S_Si in Cu2SiS3 (Cmc21) was studied in r2SCAN with HSE06 band edges, where its no. of unpaired e⁻ (charge 0) equals 0.00, its no. of unpaired e⁻ (charge -1) equals 1 and its no. of unpaired e⁻ (charge -2) equals 0.00. Ga on Sn's site in 1T-SnSe2 (P-3m1) was studied in r2SCAN+rVV10 with HSE06 band edges, where its no. of unpaired e⁻ (charge +1) equals 0.00, its no. of unpaired e⁻ (charge 0) equals 1 and its no. of unpaired e⁻ (charge -1) equals 0.00. Ti_Nb in Sr2DyNbO6 (P21/c) was studied in r2SCAN with HSE06 band edges (remark: further charges may be stable), where its no. of unpaired e⁻ (charge +1) equals 0.00, its no. of unpaired e⁻ (charge 0) equals 1 and its no. of unpaired e⁻ (charge -1) equals 0.00. Within r2SCAN with HSE06 band edges, Cu_Mg in K2MgH4 (I4/mmm) (remark: further charges may be stable) is found to have a no. of unpaired e⁻ (charge +3) of 0.00, a no. of unpaired e⁻ (charge +2) of 1, a no. of unpaired e⁻ (charge +1) of 0.00, a no. of unpaired e⁻ (charge 0) of 1 and a no. of unpaired e⁻ (charge -1) of 0.00. Within r2SCAN+rVV10 with HSE06 band edges, V_W in I-Cu2WS4 (I-42m) (remark: further charges may be stable) is found to have a no. of unpaired e⁻ (charge 0) of 0.00, a no. of unpaired e⁻ (charge -1) of 1 and a no. of unpaired e⁻ (charge -2) of 0.00. Te_Cd in ordered Mg0.5Cd0.5Te (Pmn21) was studied in r2SCAN+rVV10 with HSE06 band edges, where its no. of unpaired e⁻ (charge +2) equals 0.00, its no. of unpaired e⁻ (charge +1) equals 1, its no. of unpaired e⁻ (charge 0) equals 0.00 and its no. of unpaired e⁻ (charge -2) equals 0.00. Within r2SCAN with HSE06 band edges, V_Bi in BiMg2O2(PO4) (Pnma) is found to have a no. of unpaired e⁻ (charge -2) of 1 and a no. of unpaired e⁻ (charge -3) of 0.00. N_Se in WSeS (P-3m1) was studied in r2SCAN+rVV10 with HSE06 band edges, where its no. of unpaired e⁻ (charge 0) equals 1 and its no. of unpaired e⁻ (charge -1) equals 0.00. Within r2SCAN with HSE06 band edges, Li_Mg in MgGaF5 (C2221) (remark: further charges may be stable) is found to have a no. of unpaired e⁻ (charge 0) of 1 and a no. of unpaired e⁻ (charge -1) of 0.00. Cr on Si's site in 3C-SiC (F-43m) was studied in r2SCAN with HSE06 band edges, where its no. of unpaired e⁻ (charge +2) equals 0.00, its no. of unpaired e⁻ (charge +1) equals 1 and its no. of unpaired e⁻ (charge 0) equals 2. Within r2SCAN with HSE06 band edges, Ni_Al in Al5C3N (P63/mmc) (4f (1/3, 2/3, z) with z = 0.05) is found to have a no. of unpaired e⁻ (charge +1) of 2, a no. of unpaired e⁻ (charge 0) of 3, a no. of unpaired e⁻ (charge -1) of 2, a no. of unpaired e⁻ (charge -2) of 1 and a no. of unpaired e⁻ (charge -3) of 0.00. K_Ba in BaHf(BO3)2 (R-3c) was studied in r2SCAN with HSE06 band edges (remark: further charges may be stable), where its no. of unpaired e⁻ (charge 0) equals 1 and its no. of unpaired e⁻ (charge -1) equals 0.00. Within r2SCAN with HSE06 band edges, Zr_Lu in Lu3AlO6 (Cmc21) (Wyck. 4a, frac. coords. 0 0.1 0) (remark: further charges may be stable) is found to have a no. of unpaired e⁻ (charge +1) of 0.00 and a no. of unpaired e⁻ (charge 0) of 1. Within r2SCAN with HSE06 band edges, V_Ca in breyite (CaSiO3) (P-1) (atomic position 2i: 0.41, 0.77, 0.35) is found to have a no. of unpaired e⁻ (charge 0) of 0.00, a no. of unpaired e⁻ (charge -1) of 1 and a no. of unpaired e⁻ (charge -2) of 0.00. Within r2SCAN with HSE06 band edges, N_O in Pb2ZrTiO6 (P4mm) (Wyckoff position 4d (0.26, 0.26, 0.35)) is found to have a no. of unpaired e⁻ (charge +2) of 1, a no. of unpaired e⁻ (charge +1) of 0.00 and a no. of unpaired e⁻ (charge -1) of 0.00. O_i in Cd3O2S (Cc) was studied in r2SCAN with HSE06 band edges, where its no. of unpaired e⁻ (charge +2) equals 2, its no. of unpaired e⁻ (charge +1) equals 1 and its no. of unpaired e⁻ (charge 0) equals 0.00.